First-principles data

orthorhombic Mo1 Te4 Zr1 [Pmmn]
functional: rVV10
conventional cell volume: 344.9 Å³
number of formula units Z: 2

orthorhombic Br2 Ga1 [Pnna]
functional: r2SCAN+rVV10
volume of the unit cell (24 atoms): 734.6 Å³

tetragonal Ga1 Se2 Tl1 [I$\bar{4}$m2]
functional: r2SCAN+rVV10
unit cell volume (8 atoms): 206.0 Å³

WSSe [P-3m1]
functional: PBE+D3(BJ)
volume of the unit cell (6 atoms): 111.4 Å³

orthorhombic Ag3 La2 Pt4 Zn1 [C222]
functional: r2SCAN
unit cell volume: 409.3 Å³
number of formula units Z: 2

orthorhombic As1 B1 Ga1 Sb1 [Pmm2]
functional: LDA
volume of the unit cell: 79.08 Å³
number of formula units Z: 1
volume per atom: 19.77 Å³

orthorhombic Al1 La1 Pd1 Zn2 [Imm2]
functional: HSE06
conventional cell volume: 201.2 Å³
number of atoms in the cell: 10

orthorhombic Cl1 F3 [Cmc2$_1$]
functional: r2SCAN+rVV10
remark: doubtful: it relaxed to a cell whose proportions differ from the given one's by over 8%
volume of the unit cell: 219.1 Å³
number of formula units Z: 4
volume per atom: 13.70 Å³

Ba2BiFeO6 [Fm-3m]
functional: r2SCAN+U
cell volume V (40 atoms): 564.8 Å³

cubic Be3 Co1 [Pm$\bar{3}$m]
functional: r2SCAN
volume of the unit cell: 33.40 Å³
number of formula units Z: 1

tetragonal As1 Ni2 Y5 [I4/mcm]
functional: r2SCAN
volume of the unit cell (32 atoms): 737.3 Å³
volume per atom: 23.04 Å³

KCuCdSe2 [I-4m2]
functional: r2SCAN
unit cell volume: 246.8 Å³
number of formula units Z: 2

AuCu3-type UPb$_3$ [Pm$\bar{3}$m]
functional: PBEsol
unit cell volume: 106.4 Å³
number of atoms in the cell: 4

orthorhombic Au4 Ba2 Ga1 In2 Zn1 [C222]
functional: r2SCAN
unit cell volume (20 atoms): 494.4 Å³

In3Ga2P3As2 [Imm2]
functional: r2SCANh
unit cell volume: 486.5 Å³
number of formula units Z: 2
volume per atom: 24.32 Å³

tetragonal Al8 Ga4 Ni1 Pt1 Y2 [I4/mmm]
functional: PBEsol
volume of the unit cell (32 atoms): 559.5 Å³